First-principles data

SrCoF6 (C2/m) was studied in r²SCAN+U, where its total magnetic moment equals 0.00 μB per formula unit.

cubic KSb2 (potassium antimonide) (Fd-3m) was studied in DFT-PBE, where its total magnetic moment equals 0.00 μB per formula unit.

trigonal Nb2ScCN2 (P-3m1) was studied in DFT (r2SCAN), where its total magnetic moment equals 0.00 μB per formula unit.

Within r²SCAN+U, orthorhombic Cu2NiO4 (copper nickel oxide) (Fdd2) is found to have a total magnetic moment of 0.00 μB per formula unit.

Within AM05, tetragonal Hf3Cu2Zn intermetallic (P4/mmm) (remark: another spin order may be lower) is found to have a total magnetic moment of 0.61 μB per formula unit.

Within r²SCAN+rVV10, NaAlTe2 (Pna21) is found to have a total magnetic moment of 0.00 μB per formula unit.

Within DFT (r2SCAN), rhombohedral BaZr2SnO6 (barium zirconium tin oxide) (R3m) is found to have a total magnetic moment of 0.00 μB per formula unit.

Within DFT-PBE, monoclinic Rb4MnSe3 (rubidium manganese selenide) (Cc) is found to have a total magnetic moment of 0.00 μB per formula unit.

Within hybrid DFT (HSE06), monoclinic Pb2HfZrO6 (lead hafnium zirconium oxide) (Cm) is found to have a total magnetic moment of 0.00 μB per formula unit.

Within DFT (r2SCAN), cubic IrSn2 intermetallic (Fm-3m) is found to have a total magnetic moment of 0.00 μB per formula unit.

Within DFT (r2SCAN), tetragonal Cd2TiMnO6 (cadmium titanium manganese oxide) (P4/mmm) (remark: another spin order may be lower) is found to have a total magnetic moment of 3.07 μB per formula unit.

hexagonal BaPbSn4 intermetallic (P6/mmm) was studied in DFT-PBEsol, where its total magnetic moment equals 0.00 μB per formula unit.

Within DFT (r2SCAN), CoNi5 (P-6m2) is found to have a total magnetic moment of 5.55 μB per formula unit.

Within rev-vdW-DF2, HfGeTe4 (Cmc21) is found to have a total magnetic moment of 0.00 μB per formula unit.

Within DFT-PBEsol, hexagonal Pd5Ni intermetallic (P-62m) is found to have a total magnetic moment of 2.68 μB per formula unit.

rhombohedral Ag6IF12 (R-3) was studied in DFT (r2SCAN), where its total magnetic moment equals 1.00 μB per formula unit.

Within DFT (r2SCAN), trigonal LiMgMo2N4 (lithium magnesium molybdenum nitride) (P-3m1) is found to have a total magnetic moment of 0.00 μB per formula unit.

rhombohedral SmLu2Pd2 intermetallic (R-3) was studied in DFT (r2SCAN) (remark: 4f moments left out), where its total magnetic moment equals 0.00 μB per formula unit.

BaSrMn2O6 (P-6m2) was studied in DFT (r2SCAN) (remark: not the ground state), where its total magnetic moment equals 6.0 μB per formula unit.

tetragonal Ti2NbCu intermetallic (P4/mmm) was studied in DFT (r2SCAN), where its total magnetic moment equals 0.00 μB per formula unit.

Within DFT (r2SCAN), tetragonal BaAg2As2 (barium silver arsenide) (I4/mmm) is found to have a total magnetic moment of 0.00 μB per formula unit.

Within DFT (r2SCAN), monoclinic TlBaAsP6 (P21/m) is found to have a total magnetic moment of 0.00 μB per formula unit.

triclinic NaBa2CaH7 (sodium barium calcium hydride) (P1) was studied in DFT (r2SCAN), where its total magnetic moment equals 0.00 μB per formula unit.

Within DFT (r2SCAN), tetragonal LaRh4As3 (lanthanum rhodium arsenide) (P4/mmm) is found to have a total magnetic moment of 0.00 μB per formula unit.